crystal; symmetry; functional; result
TmHg; Pm-3m, #221; DFT-r2SCAN; "elastic stiffness constant C11 107 GPa; elastic stiffness constant C12 65.8 GPa; elastic stiffness constant C44 43.7 GPa"
SrCa3Ge2; Pmc2_1, #26; DFT-r2SCAN; "elastic stiffness constant C44 21.9 GPa; elastic stiffness constant C55 31.6 GPa; elastic stiffness constant C66 22.8 GPa"